barium sulfite (space group P21/m); PBEsol; unit-cell volume 159.6 Å³; number of formula units Z 2